When tetragonal Gd2CuO4 (I4/mmm) is calculated with r²SCAN, the conventional cell volume is 178.8 Å³, the number of atoms in the cell is 14 and the volume per atom is 12.77 Å³.
We ran PET-OMat-S (machine-learned potential) on tetragonal Ir12Co2Ru (I4/m) and found that its unit cell volume is 419.8 Å³, its number of formula units Z is 2 and its volume per atom is 13.99 Å³.
We ran r²SCAN on monoclinic S2I2 (C2) and found that its cell volume V is 334.2 Å³, its number of atoms in the cell is 8 and its volume per atom is 41.77 Å³.
When TlIn3S3 (Pnnm) is calculated with r2SCAN+rVV10, the volume of the conventional unit cell (Z = 4) is 717.9 Å³.
We ran PBE+D3 on tetragonal NaSb (P4/mmm) and found that its volume of the conventional unit cell is 50.29 Å³ and its number of formula units Z is 1.
We ran r2SCAN+rVV10 on monoclinic Sc2PCl2Br (P2/m) and found that its unit cell volume (12 atoms) is 344.9 Å³.
When orthorhombic Rb2Be5F12 (C222) is calculated with r2SCAN+rVV10, the unit cell volume is 552.1 Å³ and the number of formula units Z is 2.
We ran SevenNet-0 (machine-learned potential) on rhombohedral YIn3O6 (R3) and found that its unit-cell volume (hexagonal axes, 30 atoms) is 411.8 Å³ and its volume per atom is 13.73 Å³.
When Rb2PdSSe (Imm2) is calculated with r²SCAN, the unit cell volume is 280.4 Å³ and the number of atoms in the cell is 10.
When tetragonal La2Ir4GaPb3 (P-4m2) is calculated with SevenNet-0 (machine-learned potential) (remark: doubtful: it relaxed to a cell whose proportions differ from the given one's by over 8%), the volume of the conventional unit cell (10 atoms) is 227.6 Å³.
When trigonal TiCo5S6 (P-31m) is calculated with HSE06, the volume of the unit cell is 153.0 Å³, the number of atoms in the cell is 12 and the volume per atom is 12.75 Å³.
When orthorhombic FeNiPt (Imm2) is calculated with r²SCAN, the unit cell volume (Z = 2) is 76.80 Å³.
When tetragonal Ag2ScGaSe4 (I-4) is calculated with PBEsol, the unit cell volume is 406.9 Å³ and the number of atoms in the cell is 16.
We ran PBEsol on rhombohedral NaYSe2 (R-3m) and found that its volume of the unit cell (hexagonal axes) is 299.2 Å³ and its number of atoms in the cell is 12.
We ran PET-OMat-S (machine-learned potential) on Sr4CaTe5 (I4/mmm) and found that its unit cell volume is 740.6 Å³, its number of atoms in the cell is 20 and its volume per atom is 37.03 Å³.
When tetragonal LaMg2Cu2 (I4/mmm) is calculated with optB88-vdW, the volume of the unit cell is 209.1 Å³, the number of formula units Z is 2 and the volume per atom is 20.91 Å³.